Computed values

Within DFT-r2SCAN, Li2RaZn2Ge2 in R-3m, no. 166 is found to have a ΔH_f of -0.44 eV atom⁻¹.

Within DFT-r2SCAN, CoNiIr2 in Cm, no. 8 is found to have a ΔH_f of 0.04 eV atom⁻¹.

CuIn4AlTe8 in P-42m, no. 111 was studied in r²SCAN+D3(BJ)-ATM, where its ΔH_f equals -0.42 eV atom⁻¹.

Within DFT-PBEsol, In4TeS in Amm2 is found to have a ΔH_f of -0.21 eV atom⁻¹.